Computed values

When La2ZnGa (space group P4/mmm) is calculated with DFT-r2SCAN, the stiffness matrix element C11 is 72.6 GPa, the stiffness matrix element C12 is 36.7 GPa, the stiffness matrix element C13 is 40.1 GPa, the stiffness matrix element C33 is 75.9 GPa, the stiffness matrix element C44 is 31.8 GPa and the stiffness matrix element C66 is 35.5 GPa.
We ran r2SCAN+rVV10 on BaP3 (space group C2/m) and found that its stiffness matrix element C44 is 33.0 GPa, its stiffness matrix element C55 is 26.8 GPa, its stiffness matrix element C66 is 26.7 GPa, its stiffness matrix element C15 is -10.0 GPa, its stiffness matrix element C25 is -6.9 GPa and its stiffness matrix element C35 is -0.2 GPa.
We ran DFT-r2SCAN on orthorhombic NbAlB₄ (space group Immm) and found that its stiffness matrix element C11 is 584 GPa, its stiffness matrix element C12 is 118 GPa, its stiffness matrix element C13 is 90.8 GPa, its stiffness matrix element C22 is 608 GPa, its stiffness matrix element C23 is 116 GPa and its stiffness matrix element C33 is 376 GPa.
When monoclinic Ga₇Al₃ (space group C2/m) is calculated with DFT-r2SCAN, the stiffness matrix element C11 is 75.0 GPa, the stiffness matrix element C12 is 65.9 GPa, the stiffness matrix element C13 is 56.7 GPa, the stiffness matrix element C22 is 77.9 GPa, the stiffness matrix element C23 is 58.5 GPa and the stiffness matrix element C33 is 82.6 GPa.